Simulation summary

| Crystal | Space group | Case | Theory | Vacancy-induced change in total magnetic moment [μ_B] |
|---|---|---|---|---|
| cubic NaSr3SnSe3 | I-43m | neutral Se-site vacancy (V_Se) | r2SCAN | 0.00 |
| Mn5Co2 | R-3m | neutral Co vacancy | r2SCAN | 0.64 |